PdPt3Al4 (space group R3)
functional: DFT (r2SCAN)
L* value: 75
CIE 1976 a* coordinate: 6
CIELAB yellow-blue coordinate b*: 0.00
C* (CIELAB color): 6

Y3AgGa2 (space group P4/mmm)
functional: DFT (r2SCAN)
L* value: 82
CIE 1976 a* coordinate: 1
CIELAB yellow-blue coordinate b*: -1
C* (CIELAB color): 1